r2SCAN+rVV10 gives AcBa5S6 in C2/m an energy above hull (E_hull) of 0.0 meV per atom, a cohesive energy of the solid of 5.22 eV/atom, a D(E_F) of 0.22 per eV per atom, a Sommerfeld parameter γ from the bare DOS at E_F of 6.2 mJ/(mol K²), a mass density of 4.84 g cm⁻³ and an E_form (SOC) of -2.436 eV/atom. r2SCAN+rVV10 gives La2CaSe4 in I-42d a constant-volume heat capacity at 50 K of 69.3 J/(mol K), a constant-volume heat capacity at 100 K of 131.6 J/(mol K), a constant-volume heat capacity at 200 K of 161.7 J/(mol K), a constant-volume heat capacity at 298 K of 168.7 J/(mol K), a constant-volume heat capacity at 600 K of 172.9 J/(mol K) and a constant-volume heat capacity at 1000 K of 174.3 J/(mol K).